DFT results

1. α-manganous sulfate, r2SCAN+U relaxed structure: RPA cohesive energy 4.25 eV per atom